Computed values

BaB2O4 (space group R-3c), at 300 kelvin | r2SCAN meta-GGA | upper cut-off frequency enclosing 50% of the integrated spectral thermal conductivity κ(ω): 42 cm⁻¹ | upper cut-off frequency enclosing 90% of the integrated spectral thermal conductivity κ(ω): 94 cm⁻¹
YHf2P3 (space group Immm) | r2SCAN meta-GGA | lightness (L*): 62 | color coordinate a*: 0.00 | yellowness (b*): -5 | CIELAB chroma C*: 5